At the DFT-r2SCAN level, a random substitutional alloy of Cu2VAsO7 (space group C2/c) shows an average V–O nearest-neighbor distance of 1.72 Å and an average As–O nearest-neighbor distance of 1.69 Å. At the r²SCAN+rVV10 level, a random substitutional alloy of As2S0.312Se2.688 (space group P21/c) shows an average As–S nearest-neighbor distance of 2.29 Å and an average As–Se nearest-neighbor distance of 2.42 Å. According to DFT-r2SCAN, a random alloy of Nb2Al0.25In0.75C (space group P63/mmc) has an average Nb–Al nearest-neighbor distance of 2.98 Å, an average Nb–In nearest-neighbor distance of 3.01 Å, an average Al–Al nearest-neighbor distance of 3.10 Å, an average Al–In nearest-neighbor distance of 3.15 Å and an average In–In nearest-neighbor distance of 3.18 Å. At the r²SCAN+U level, a random substitutional alloy of V0.5Rh0.5O2 (space group Pmma) shows an average V–O nearest-neighbor distance of 1.92 Å and an average Rh–O nearest-neighbor distance of 1.98 Å. According to DFT-r2SCAN, a random alloy of Cu2HgSiSe3.583S0.417 (space group Pmn21) has an average Cu–Se nearest-neighbor distance of 2.42 Å, an average Cu–S nearest-neighbor distance of 2.28 Å, an average Hg–Se nearest-neighbor distance of 2.68 Å, an average Hg–S nearest-neighbor distance of 2.66 Å, an average Si–Se nearest-neighbor distance of 2.30 Å and an average Si–S nearest-neighbor distance of 2.16 Å. At the r²SCAN+U level, a random substitutional alloy of Ni0.917Cu0.083Nb2O6 (space group Pbcn) shows an average Ni–O nearest-neighbor distance of 2.07 Å and an average Cu–O nearest-neighbor distance of 2.07 Å. According to DFT-r2SCAN, a random substitutional alloy of SrSc0.5Tb1.5S4 (space group Pnma) has an average Sc–S nearest-neighbor distance of 2.63 Å and an average Tb–S nearest-neighbor distance of 2.74 Å. At the DFT-r2SCAN level, a random substitutional alloy of SrON (space group I4/mmm) shows an average O–O nearest-neighbor distance of 1.50 Å, an average O–N nearest-neighbor distance of 1.42 Å and an average N–N nearest-neighbor distance of 1.19 Å. At the DFT-r2SCAN level, a random substitutional alloy of In0.75Al0.25N (space group P63mc) shows an average In–N nearest-neighbor distance of 2.16 Å and an average Al–N nearest-neighbor distance of 1.93 Å. At the r²SCAN+rVV10 level, a random substitutional alloy of Zr0.852Te0.148Se2 (space group P-3m1) shows an average Zr–Se nearest-neighbor distance of 2.70 Å and an average Te–Se nearest-neighbor distance of 2.77 Å. According to DFT-r2SCAN, a random alloy of SrZr0.875Hf0.125O3 (space group Pnma) has an average Zr–O nearest-neighbor distance of 2.10 Å and an average Hf–O nearest-neighbor distance of 2.09 Å. At the DFT-r2SCAN level, a random substitutional alloy of Co2Fe0.75Hf0.25Al (space group Fm-3m) shows an average Co–Fe nearest-neighbor distance of 2.47 Å and an average Co–Hf nearest-neighbor distance of 2.55 Å. At the r²SCAN+rVV10 level, a random substitutional alloy of Mo0.75Mn0.25Te2 (space group P63/mmc) shows an average Mo–Te nearest-neighbor distance of 2.73 Å and an average Mn–Te nearest-neighbor distance of 2.68 Å. At the DFT-r2SCAN level, a random substitutional alloy of Zn0.75Mg1.25PN3 (space group Cmc21) shows an average Zn–N nearest-neighbor distance of 2.05 Å and an average Mg–N nearest-neighbor distance of 2.08 Å. According to DFT-r2SCAN, a random alloy of Al0.5Rh1.5O3 (space group R-3c) has an average Al–O nearest-neighbor distance of 1.95 Å and an average Rh–O nearest-neighbor distance of 2.05 Å. At the DFT-r2SCAN level, a random substitutional alloy of Nb0.25Ta0.75B2 (space group P6/mmm) shows an average Nb–B nearest-neighbor distance of 2.44 Å and an average Ta–B nearest-neighbor distance of 2.43 Å. According to DFT-r2SCAN, a random alloy of Ba2Mg0.5Zn0.5TeO6 (space group Fm-3m) has an average Mg–O nearest-neighbor distance of 2.13 Å and an average Zn–O nearest-neighbor distance of 2.13 Å. At the r²SCAN+U level, a random substitutional alloy of V0.625Ge0.375O2 (space group P42/mnm) shows an average V–O nearest-neighbor distance of 1.93 Å and an average Ge–O nearest-neighbor distance of 1.89 Å. At the r²SCAN+rVV10 level, a random substitutional alloy of Cu2GeTe2.267Se0.733 (space group Imm2) shows an average Cu–Te nearest-neighbor distance of 2.54 Å, an average Cu–Se nearest-neighbor distance of 2.40 Å, an average Ge–Te nearest-neighbor distance of 2.64 Å and an average Ge–Se nearest-neighbor distance of 2.47 Å. According to r²SCAN+rVV10, a random substitutional alloy of PtSe1.771S0.229 (space group P-3m1) has an average Pt–Se nearest-neighbor distance of 2.51 Å and an average Pt–S nearest-neighbor distance of 2.41 Å. According to DFT-r2SCAN, a random substitutional alloy of Co2FeGa0.25Si0.75 (space group Fm-3m) has an average Co–Ga nearest-neighbor distance of 2.47 Å and an average Co–Si nearest-neighbor distance of 2.42 Å.